Computed values

DFT-PBEsol gives Cu3Ge (space group P-6m2, #187) a unit cell volume (4 atoms) of 51.40 Å³.

DFT-PBEsol predicts that Sc5CN4 (space group I4/m, #87) has a unit cell volume of 227.7 Å³ and a number of formula units Z of 2.

r2SCAN+rVV10 gives At3Cl2 (space group P1) a volume of the unit cell of 415.7 Å³ and a number of atoms in the cell of 10.

SevenNet-0 (machine-learned potential) predicts that HfZr2WN4 (space group Pmm2, #25) has a volume of the unit cell (Z = 1) of 92.26 Å³.